Simulation summary

| crystal | symmetry | system | expt. | functional | remark | result |
|---|---|---|---|---|---|---|
| AuCd2InSe4 | Cm, monoclinic | - | - | HSE06 hybrid DFT | - | volume 28.5 Å³ per atom |
| dolomite-type CaSn(BO3)2 | - | Be at the B position (BeB), in the growth limit that most favours this defect | - | r2SCAN with HSE06 band edges | - | formation energy with Fermi level in mid gap 1.01 eV |
| Ta2Ni3Se8 | Pbam, orthorhombic | - | - | r2SCAN meta-GGA | - | volume 21.6 Å³ per atom |
| Mg2TeS | R3m, rhombohedral | - | - | r2SCAN+rVV10 and r2SCAN | - | largest longitudinal e 0.32 C/m²; largest longitudinal d 5.6 pC/N; largest shear d 8.6 pC/N; size of hydrostatic d 1.1 pC/N; largest longitudinal g 86.8 mV m/N; largest thickness coupling k2 2.0 % |
| W2N3 | P-62m | - | - | r2SCAN meta-GGA | - | density 12.27 g/cm³; cohesive energy 6.56 eV/atom; states at Fermi level 0.118 per eV per atom |
| PbI2/PbFI van der Waals heterostructure | - | - | - | r2SCAN+rVV10 | - | binding energy 8.67 meV/Å²; spacing 3.78 Å; interface dipole -0.00501 eV |
| NaAgPb2I6 | R3, rhombohedral | - | - | r2SCAN+rVV10 | - | band centre from the valence band top (filled shells, I 5p) -1.68 eV |
| Rh2O3(II)-type Ga2O3 | - | Si at the Ga position (SiGa) | Ga2O3 (β, C2/m): defect level below the conduction band = 30 meV (for Si, shallow donor, temperature-dependent Hall effect), defect level below the conduction band = 30 meV (for Si, donor, low donor concentration limit, approximate, temperature-dependent Hall effect) | r2SCAN with HSE06 band edges | - | transition level above valence band (+1/0) 4.28 eV; transition level below conduction band (+1/0) 0.01 eV |
| Tl6At5Br | C2/m, monoclinic | - | - | r2SCAN+rVV10 | - | energy above hull 24 meV/atom; density 7.68 g/cm³; formation energy with spin-orbit coupling -0.492 eV/atom |
| Sb4SeTe5 | C2/m, monoclinic | - | - | PET-OMat-S (machine-learned potential) | - | volume 34.4 Å³ per atom |
| Mg3Al14O24 | Cm, monoclinic | F at the O position (FO), Wyckoff 2a (0.27, 0, 0.63), at the chemical potential limit that most favors the defect | - | r2SCAN with HSE06 band edges | further charges may be stable | formation energy with Fermi level at valence band top (charge +1) -4.03 eV; formation energy with Fermi level at valence band top (charge -1) 8.84 eV |
| CsBiMnSe3 | Cmcm, orthorhombic | - | - | r2SCAN+rVV10 shifted to the HSE06 gap | - | calculated onset above band gap 0.10 eV; direct absorption at 589 nm 4.9 per μm; efficiency of an ideal solar cell 0.5 μm thick by direct absorption 28.5 % |
| Cs3TiF7 | P4/mbm, tetragonal | - | - | r2SCAN meta-GGA | without LO-TO splitting | highest zone-center phonon frequency 605 cm⁻¹ |
| CaCTeO5 | Pbca | (111) surface, ending in O over 3 O | - | r2SCAN meta-GGA | - | surface energy 0.54 J/m² |
| IrCo | I41/amd, tetragonal | - | - | PET-OMat-S (machine-learned potential) | - | shear modulus (Hill average) 147.7 GPa; Young's modulus (Hill average) 348.7 GPa; elastic constant C11 315.6 GPa; elastic constant C12 128.6 GPa; elastic constant C13 105.8 GPa; elastic constant C33 327.2 GPa |
| Ti4WV3C4 | R3m, rhombohedral | - | - | PET-OMAD-S (machine-learned potential) | - | lowest optical phonon at the zone centre (negative if imaginary) 158.2 cm⁻¹ |
| Bi(0001)/Al4C3(0001) stack | - | - | - | r2SCAN+rVV10 | - | shortest distance across 3.19 Å; interface dipole 0.23 eV |
| Ba2Sr2Ga3 | C2/m, monoclinic | - | - | r2SCAN meta-GGA | - | states at the Fermi level per eV per atom of its element (Ba 5d) 0.55; states at the Fermi level per eV per atom of its element (Sr 4d) 0.58; states at the Fermi level per eV per atom of its element (Ga 4s) 0.033; states at the Fermi level per eV per atom of its element (Ga 4p) 0.67 |
| SrCa2WN4 | Pmn21, orthorhombic | - | - | r2SCAN meta-GGA | - | distance to the next valence band 0.00 eV |
| La2MgN2Cl2 | I4/mmm, tetragonal | - | - | r2SCAN meta-GGA | - | mean electron effective mass 0.71 electron masses |
| Mn2FeB2 | P4/mbm, tetragonal | - | - | Meep, on r2SCAN | - | wire-grid extinction ratio at 365 nm 28.6 dB; wire-grid transmittance at 365 nm 66 % |
| monoclinic ZrO2 | - | Ca at the Zr position next to C at the O position (CaZr–CO) | - | HSE06 hybrid DFT | - | binding energy (positive if they attract) (Fermi level at mid-gap) 2.80 eV; binding energy (positive if they attract) (Fermi level at the conduction band's bottom) -1.39 eV |
| Sn3(P2O7)2 | P-1 | - | - | r2SCAN+rVV10 | - | energy above hull 47 meV/atom; cohesive energy 5.21 eV/atom; density 3.68 g/cm³; formation energy with spin-orbit coupling -2.132 eV/atom |
| CdAlGeAs3 | P21, monoclinic | - | - | r2SCAN+rVV10 | - | net magnetic moment 0.00 μB per atom |